At the r2SCAN level, GaNaSi₂O₆ [Pbcn] shows a magnetic moment per atom of 0.00 μB/atom.